Simulation summary

formula, space group, functional, result
cubic NiRu3Si8, Pm-3m, DFT (PBE), volume of the conventional unit cell (Z = 1) 176.7 Å³
tetragonal Zr4NiCu, I422, MACE-MPA-0 (machine-learned potential), volume of the conventional unit cell 228.2 Å³; number of formula units Z 2; volume per atom 19.01 Å³
trigonal Si11C, P3m1, r²SCAN+SOC, volume of the unit cell (12 atoms) 222.2 Å³
tetragonal NaZn2In2, I4/mmm, DFT-LDA, unit cell volume (Z = 2) 208.2 Å³
cubic Laves phase MgCu2, -, DFT (PBEsol), cell volume 333.4 Å³; number of formula units Z 8
tetragonal HfTiNbN3, I4mm, PET-MAD-S 1.6 (machine-learned potential), cell volume (Z = 2) 129.7 Å³
rhombohedral Y2Co3Al, R-3m, PET-OMat-S (machine-learned potential), volume of the unit cell (hexagonal axes) 288.5 Å³; number of atoms in the cell 18
ZrRuSi4C6, Pmm2, MACE-MPA-0 (machine-learned potential), unit-cell volume 138.4 Å³; number of atoms in the cell 12
cubic CaP6, Pm-3m, DFT (PBEsol), cell volume V (7 atoms) 180.7 Å³
CoAu2CdZn4, R-3m, DFT (PBEsol), cell volume (hexagonal axes) 354.6 Å³; number of formula units Z 3; volume per atom 14.77 Å³
monoclinic Er5Ir2O12, C2/m, r2SCAN meta-GGA, unit-cell volume (38 atoms) 487.2 Å³; volume per atom 12.82 Å³
tetragonal Mg2ScTiIr2Zn2, P-4m2, rev-vdW-DF2, volume of the conventional unit cell (Z = 1) 126.8 Å³
Te3O8, C2, r2SCAN meta-GGA, volume of the conventional unit cell (22 atoms) 300.3 Å³; volume per atom 13.65 Å³
BaSn2P2, R-3m, DFT (PBE), "unit cell volume (hexagonal axes, 15 atoms) 425.7 Å³"
L10 TiAl, -, PET-OMat-S (machine-learned potential), cell volume (Z = 1) 32.46 Å³
cubic FePtNi2, Fm-3m, MACE-MPA-0 (machine-learned potential), unit cell volume (16 atoms) 202.9 Å³